Computed values

tetragonal AgCuAl<sub>2</sub>Te<sub>4</sub> in I-4, Te<sub>i</sub> by r2SCAN+rVV10 with HSE06 band edges (remark: further charges may be stable) => zero phonon line (electron capture at charge +1) 1.79 eV, relaxation energy (electron capture at charge +1) 0.15 eV, mean phonon energy (electron capture at charge +1) 22 meV, classical barrier to nonradiative capture (electron capture at charge +1) 4.43 eV, emission peak if radiative (electron capture at charge +1) 1.64 eV, emission width at 300 K (electron capture at charge +1) 0.22 eV
2H-MoS2 in P63/mmc, Na on Mo's site by r2SCAN+rVV10 with HSE06 band edges (remark: further charges may be stable) => zero phonon line (hole capture at charge -2) 0.93 eV, relaxation energy (hole capture at charge -2) 0.05 eV, emission peak if radiative (hole capture at charge -2) 0.88 eV, emission width at 300 K (hole capture at charge -2) 0.12 eV
Ba3CdTa2O9 in P-3m1, N on O's site, site 3e at 0.5 0 0 by r2SCAN with HSE06 band edges (remark: further charges may be stable) => zero phonon line (electron capture at charge 0) 3.16 eV, relaxation energy (electron capture at charge 0) 1.19 eV, mean phonon energy (electron capture at charge 0) 50 meV, lower bound on the Huang Rhys factor (electron capture at charge 0) 23.6, emission peak if radiative (electron capture at charge 0) 1.97 eV
tetragonal ZnBeSe<sub>2</sub> in I-42d, F<sub>Se</sub> by r2SCAN with HSE06 band edges => zero phonon line (electron capture at charge 0) 1.96 eV, relaxation energy (electron capture at charge 0) 1.17 eV, mean phonon energy (electron capture at charge 0) 20 meV, lower bound on the Huang Rhys factor (electron capture at charge 0) 58.2, classical barrier to nonradiative capture (electron capture at charge 0) 0.13 eV, emission peak if radiative (electron capture at charge 0) 0.78 eV
CH10AlFN2O6P2 in Cmcm, O vacancy, site 16h at 0.08 0.16 0.57 by r2SCAN+rVV10 with HSE06 band edges (remark: further charges may be stable) => zero phonon line (electron capture at charge +1) 4.58 eV, relaxation energy (electron capture at charge +1) 1.73 eV, mean phonon energy (electron capture at charge +1) 92 meV, classical barrier to nonradiative capture (electron capture at charge +1) 1.17 eV, emission peak if radiative (electron capture at charge +1) 2.85 eV, emission width at 300 K (electron capture at charge +1) 0.97 eV
monoclinic ordered Hg<sub>0.5</sub>Cd<sub>0.5</sub>O in C2/m, V<sub>O</sub> by HSE06 hybrid DFT (remark: further charges may be stable; The perfect crystal gains by a distortion that a defect or a carrier set off in another calculation, so it is probably unstable at 0 K, and these numbers are for the undistorted form) => zero phonon line (electron capture at charge +1) 1.25 eV, relaxation energy (electron capture at charge +1) 0.38 eV, mean phonon energy (electron capture at charge +1) 34 meV, lower bound on the Huang Rhys factor (electron capture at charge +1) 11.0, classical barrier to nonradiative capture (electron capture at charge +1) 0.50 eV, emission peak if radiative (electron capture at charge +1) 0.87 eV
monoclinic lithium hafnate (Li<sub>2</sub>HfO<sub>3</sub>) in C2/c, Al<sub>Hf</sub> by r2SCAN with HSE06 band edges => zero phonon line (electron capture at charge 0) 4.48 eV, relaxation energy (electron capture at charge 0) 1.88 eV, mean phonon energy (electron capture at charge 0) 60 meV, lower bound on the Huang Rhys factor (electron capture at charge 0) 31.3, classical barrier to nonradiative capture (electron capture at charge 0) 0.90 eV, emission peak if radiative (electron capture at charge 0) 2.61 eV
monoclinic Cu<sub>2</sub>CdGeTe<sub>3</sub>S in Cm, Sb<sub>Ge</sub> by r2SCAN+rVV10 with HSE06 band edges => zero phonon line (hole capture at charge 0) 0.55 eV, relaxation energy (hole capture at charge 0) 0.12 eV, mean phonon energy (hole capture at charge 0) 19 meV, lower bound on the Huang Rhys factor (hole capture at charge 0) 6.2, classical barrier to nonradiative capture (hole capture at charge 0) 0.38 eV, emission peak if radiative (hole capture at charge 0) 0.43 eV
monoclinic Mg<sub>2</sub>CdTe<sub>3</sub> in Cc, V<sub>Mg</sub>, 4a (0, 0.08, 0) by r2SCAN+rVV10 with HSE06 band edges (remark: further charges may be stable) => zero phonon line (electron capture at charge -1) 1.37 eV, relaxation energy (electron capture at charge -1) 0.35 eV, mean phonon energy (electron capture at charge -1) 21 meV, lower bound on the Huang Rhys factor (electron capture at charge -1) 17.2, classical barrier to nonradiative capture (electron capture at charge -1) 0.74 eV, emission peak if radiative (electron capture at charge -1) 1.02 eV
orthorhombic lead tetraborate (PbB<sub>4</sub>O<sub>7</sub>) in Pmn2<sub>1</sub>, Bi<sub>Pb</sub> by r2SCAN with HSE06 band edges (remark: further charges may be stable) => zero phonon line (hole capture at charge 0) 4.28 eV, relaxation energy (hole capture at charge 0) 1.08 eV, mean phonon energy (hole capture at charge 0) 78 meV, lower bound on the Huang Rhys factor (hole capture at charge 0) 13.8, classical barrier to nonradiative capture (hole capture at charge 0) 2.36 eV, emission peak if radiative (hole capture at charge 0) 3.20 eV
Li2GeO3 in Cmc21, Ge on Li's site by r2SCAN with HSE06 band edges (remark: further charges may be stable) => zero phonon line (electron capture at charge +3) 3.08 eV, relaxation energy (electron capture at charge +3) 1.19 eV, mean phonon energy (electron capture at charge +3) 41 meV, lower bound on the Huang Rhys factor (electron capture at charge +3) 28.9, classical barrier to nonradiative capture (electron capture at charge +3) 0.75 eV, emission peak if radiative (electron capture at charge +3) 1.89 eV
Ba2ZnSi2O7 in C2/c, Li on Zn's site by r2SCAN with HSE06 band edges (remark: further charges may be stable) => zero phonon line (electron capture at charge 0) 4.39 eV, relaxation energy (electron capture at charge 0) 1.36 eV, mean phonon energy (electron capture at charge 0) 68 meV, lower bound on the Huang Rhys factor (electron capture at charge 0) 19.8, classical barrier to nonradiative capture (electron capture at charge 0) 1.70 eV, emission peak if radiative (electron capture at charge 0) 3.03 eV
HgCd3Se4 in P-43m, Se on Cd's site by r2SCAN+rVV10 with HSE06 band edges => zero phonon line (electron capture at charge +1) 0.66 eV, relaxation energy (electron capture at charge +1) 0.51 eV, mean phonon energy (electron capture at charge +1) 18 meV, lower bound on the Huang Rhys factor (electron capture at charge +1) 28.6, classical barrier to nonradiative capture (electron capture at charge +1) 0.01 eV
monoclinic PtN<sub>2</sub>S<sub>2</sub> in C2/m, V<sub>Pt</sub> by r2SCAN+rVV10 with HSE06 band edges (remark: further charges may be stable) => zero phonon line (electron capture at charge +1) 1.81 eV, relaxation energy (electron capture at charge +1) 0.04 eV, emission peak if radiative (electron capture at charge +1) 1.77 eV, emission width at 300 K (electron capture at charge +1) 0.11 eV
Ba6SrZr(BO3)6 in R-3, La on Ba's site by r2SCAN with HSE06 band edges => zero phonon line (hole capture at charge 0) 4.94 eV, relaxation energy (hole capture at charge 0) 1.22 eV, mean phonon energy (hole capture at charge 0) 72 meV, lower bound on the Huang Rhys factor (hole capture at charge 0) 16.9, classical barrier to nonradiative capture (hole capture at charge 0) 2.83 eV, emission peak if radiative (hole capture at charge 0) 3.72 eV
columbite-type magnesium niobate, Mg<sub>i</sub> by r2SCAN with HSE06 band edges => zero phonon line (hole capture at charge +1) 4.17 eV, relaxation energy (hole capture at charge +1) 1.01 eV, emission peak if radiative (hole capture at charge +1) 3.16 eV, emission width at 300 K (hole capture at charge +1) 0.67 eV
Bi7Nb3O18 in P1, Sn on Bi's site, site 1a at 0.91 0.71 0.41 by r2SCAN with HSE06 band edges => zero phonon line (electron capture at charge 0) 1.87 eV, relaxation energy (electron capture at charge 0) 1.04 eV, mean phonon energy (electron capture at charge 0) 52 meV, classical barrier to nonradiative capture (electron capture at charge 0) 0.17 eV, emission peak if radiative (electron capture at charge 0) 0.83 eV, emission width at 300 K (electron capture at charge 0) 0.63 eV
tetragonal CsBa<sub>2</sub>Ta<sub>3</sub>O<sub>10</sub> in P4/mmm, Ta<sub>i</sub> by r2SCAN with HSE06 band edges (remark: further charges may be stable) => zero phonon line (hole capture at charge +4) 2.95 eV, relaxation energy (hole capture at charge +4) 0.95 eV, mean phonon energy (hole capture at charge +4) 67 meV, lower bound on the Huang Rhys factor (hole capture at charge +4) 14.2, classical barrier to nonradiative capture (hole capture at charge +4) 1.05 eV, emission peak if radiative (hole capture at charge +4) 2.00 eV
NZP-type BaZr<sub>4</sub>(PO<sub>4</sub>)<sub>6</sub>, Zr<sub>Ba</sub> by r2SCAN with HSE06 band edges (remark: further charges may be stable) => zero phonon line (hole capture at charge +1) 3.64 eV, relaxation energy (hole capture at charge +1) 1.33 eV, mean phonon energy (hole capture at charge +1) 70 meV, lower bound on the Huang Rhys factor (hole capture at charge +1) 19.0, classical barrier to nonradiative capture (hole capture at charge +1) 1.00 eV, emission peak if radiative (hole capture at charge +1) 2.31 eV
trigonal ordered MgTe<sub>0.5</sub>S<sub>0.5</sub> in P3m1, Te<sub>i</sub> by r2SCAN+rVV10 with HSE06 band edges => zero phonon line (hole capture at charge -1) 1.52 eV, classical barrier to nonradiative capture (hole capture at charge -1) 0.01 eV
rhombohedral Ba<sub>2</sub>MgC<sub>6</sub>O<sub>6</sub>N<sub>6</sub> in R-3, F<sub>O</sub> by r2SCAN with HSE06 band edges (remark: further charges may be stable) => zero phonon line (hole capture at charge -1) 3.85 eV, relaxation energy (hole capture at charge -1) 2.18 eV, mean phonon energy (hole capture at charge -1) 83 meV, classical barrier to nonradiative capture (hole capture at charge -1) 0.32 eV, emission peak if radiative (hole capture at charge -1) 1.67 eV, emission width at 300 K (hole capture at charge -1) 1.04 eV
kyanite-type Al<sub>2</sub>GeO<sub>5</sub> in P-1, V<sub>Al</sub>, on the 2i (0.04, 0.32, 0.3) site by r2SCAN with HSE06 band edges (remark: further charges may be stable) => zero phonon line (electron capture at charge -2) 2.66 eV, relaxation energy (electron capture at charge -2) 1.38 eV, mean phonon energy (electron capture at charge -2) 71 meV, lower bound on the Huang Rhys factor (electron capture at charge -2) 19.3, classical barrier to nonradiative capture (electron capture at charge -2) 0.30 eV, emission peak if radiative (electron capture at charge -2) 1.28 eV
monoclinic RbBiCr<sub>4</sub>O<sub>14</sub> in P2<sub>1</sub>/c, H<sub>i</sub> by r2SCAN with HSE06 band edges => zero phonon line (hole capture at charge 0) 2.16 eV, relaxation energy (hole capture at charge 0) 1.22 eV, emission peak if radiative (hole capture at charge 0) 0.94 eV, emission width at 300 K (hole capture at charge 0) 0.75 eV
Mg4ZrN4 in P-1, Co on Zr's site by r2SCAN with HSE06 band edges => zero phonon line (hole capture at charge -1) 1.64 eV, relaxation energy (hole capture at charge -1) 0.56 eV, mean phonon energy (hole capture at charge -1) 56 meV, lower bound on the Huang Rhys factor (hole capture at charge -1) 10.1, classical barrier to nonradiative capture (hole capture at charge -1) 0.52 eV, emission peak if radiative (hole capture at charge -1) 1.08 eV